Calculated properties

r2SCAN+U run on Fe16Li12O32Si (P-43m) finished: net moment = 40.00 μB/formula unit
DFT (r2SCAN) run on KTl2CrF6 (Fm-3m) finished: net moment = 3.0 μB/formula unit
DFT (r2SCAN) run on C6La3Mn2 (P63/m) finished: net moment = 0.00 μB/formula unit
hybrid DFT (HSE06) run on Ba2O6TaTl (Fm-3m) finished: net moment = 0.00 μB/formula unit